{"compound": "C14 HfAl2", "method": "DFT (r2SCAN)", "atomic volume [Å³ per atom]": 17.1}
{"compound": "KVP2O7", "space_group": "P21/c, monoclinic", "method": "r2SCAN+U shifted to the HSE06 gap", "direct optical absorption onset E_onset at 1 μm⁻¹ [eV]": 3.27, "computed E_onset − E_g [eV]": 0.04, "direct optical absorption onset E_onset at 10 μm⁻¹ [eV]": 5.35, "absorption coefficient at 589 nm from direct transitions [per μm]": 0.00, "theoretical maximum power conversion efficiency of a 0.5 μm thick solar cell from direct absorption [%]": 2.1}
{"compound": "TiNb2O7", "space_group": "Cm", "system": "electrons", "method": "r2SCAN + SOC", "thermoelectric power (TEP) at 600 K with doping of 1e+18 per cubic centimetre [μV K⁻¹]": -614, "thermoelectric power (TEP) at 600 K with doping of 1e+19 per cubic centimetre [μV K⁻¹]": -416, "thermoelectric power (TEP) at 600 K with doping of 1e+20 per cubic centimetre [μV K⁻¹]": -220, "thermoelectric power (TEP) at 600 K with doping of 1e+21 per cubic centimetre [μV K⁻¹]": -49}
{"compound": "Bi2Cu2ZrO4S2", "space_group": "I4/mmm, tetragonal", "method": "DFT (r2SCAN)", "per-atom electron population of the occupied Zr(4d) states": 1.6, "centre of gravity of the occupied Zr 4d states with respect to the top of the valence band [eV]": -5.59, "per-atom electron population of the occupied O(2p) states": 4.9, "centre of gravity of the occupied O 2p states with respect to the top of the valence band [eV]": -4.78, "per-atom electron population of the occupied S(3p) states": 4.9, "centre of gravity of the occupied S 3p states with respect to the top of the valence band [eV]": -3.84}
{"compound": "intermetallic BaIrAl2", "space_group": "R-3m, rhombohedral", "method": "DFT (r2SCAN)", "imaginary part of the interband dielectric function at 3 eV": 5.6, "imaginary part of the interband dielectric function at 5 eV": 5.8}
{"compound": "actinium arsenide (AcAs)", "space_group": "Fm-3m, cubic", "method": "Boltzmann equation in r2SCAN", "relative coherence contribution to the lattice thermal conductivity at 300 K (BTE, r2SCAN) [%]": 0.31, "lattice thermal conductivity anisotropy ratio κ_max/κ_min at 300 K (BTE, r2SCAN)": 1.00, "worst-direction phonon thermal conductivity k_ph at 300 K (Boltzmann transport, r2SCAN) [W/(m K)]": 10.10, "mean relative phonon linewidth at 300 K (BTE, r2SCAN) [%]": 0.82, "orientationally averaged κ_lat at 300 K from r2SCAN [W/(m K)]": 10.1}
{"compound": "Sc4Sb2PS", "space_group": "P4/mmm, tetragonal", "system": "lattice parameters set to Sc4Sb2PSe values", "method": "hybrid DFT (HSE06)", "computed energy gap [eV]": 0.00}
{"compound": "Hg(OH)F", "space_group": "P212121, orthorhombic", "method": "hybrid DFT (HSE06)", "computed energy gap [eV]": 2.84}
{"compound": "LaAgGa3", "space_group": "I-4m2", "method": "DFT (r2SCAN)", "reflectance trough wavelength [nm]": 740, "R_min at the reflectivity dip [%]": 54}
{"compound": "C10H20MgO12", "space_group": "P-1, triclinic", "method": "r2SCAN+rVV10", "nearest-neighbour H–O distance [angstrom]": 0.97, "nearest-neighbour H–C distance [angstrom]": 1.08, "nearest-neighbour C–O distance [angstrom]": 1.26, "nearest-neighbour Mg–O distance [angstrom]": 2.04}
{"compound": "Mn6FeCo5", "space_group": "Immm", "method": "DFT (r2SCAN)", "per-atom electron population of the occupied Mn(3d) states": 5.7, "band center ε_3d − E_F of occupied Mn states [eV]": -2.26, "per-atom electron population of the occupied Fe(3d) states": 6.6, "band center ε_3d − E_F of occupied Fe states [eV]": -3.36, "per-atom electron population of the occupied Co(3d) states": 7.9, "band center ε_3d − E_F of occupied Co states [eV]": -1.88}
{"compound": "intermetallic PtAl2", "space_group": "Pnma, orthorhombic", "method": "DFT (r2SCAN)", "unscreened Drude ħω_p [eV]": 5.69, "minimum principal-axis bare plasma energy ħω_p,min [eV]": 5.44, "lowest plasmon frequency [eV]": 19.01, "quasi-static Q_LSPR (−ε_1/ε_2) at 633 nm": 0.05, "solar absorptance of an opaque sample [%]": 40, "daylight transmission at 10 nm thickness [%]": 31}
{"compound": "Fe0.56Ga0.09B0.35 amorphous alloy", "method": "DFT (r2SCAN)", "remark": "a learned potential made the glass", "constant-volume specific heat (harmonic approximation, 100 K) [J/g·K]": 0.228, "constant-volume specific heat (harmonic approximation, 150 K) [J/g·K]": 0.333, "constant-volume specific heat (harmonic approximation, 200 K) [J/g·K]": 0.404, "constant-volume specific heat (harmonic approximation, 250 K) [J/g·K]": 0.454, "constant-volume specific heat (harmonic approximation, 300 K) [J/g·K]": 0.488, "constant-volume specific heat (harmonic approximation, 400 K) [J/g·K]": 0.530}
{"compound": "KPO2F2", "space_group": "Pnma", "method": "DFT (r2SCAN)", "per-atom electron population of the occupied K(3p) states": 6.0, "centre of gravity of the occupied K 3p states with respect to the top of the valence band [eV]": -10.36, "per-atom electron population of the occupied P(3p) states": 1.1, "centre of gravity of the occupied P 3p states with respect to the top of the valence band [eV]": -4.51, "per-atom electron population of the occupied O(2p) states": 5.0, "centre of gravity of the occupied O 2p states with respect to the top of the valence band [eV]": -1.56}
{"compound": "TlPm(SO4)2", "space_group": "C2/m, monoclinic", "method": "DFT (r2SCAN)", "zz component of the Tl electric-field-gradient tensor in its principal axis system [×10²¹ V/m²]": -4.61, "Tl-site field-gradient asymmetry parameter": 0.02, "zz component of the S electric-field-gradient tensor in its principal axis system [×10²¹ V/m²]": -2.95, "S-site field-gradient asymmetry parameter": 0.15, "S quadrupolar coupling constant C_Q (absolute value) [MHz]": 4.94, "highest S NQR frequency [MHz]": 2.48}
{"compound": "intermetallic Cu2PtGa", "space_group": "P4/mmm, tetragonal", "method": "DFT (r2SCAN)", "electronic DOS at the Fermi energy [per eV per atom]": 0.42}